First-principles data

- beta-O9P2Zr2: r2SCAN mean static permittivity 10.8, mean polar phonon 80 meV, mean phonon 60 meV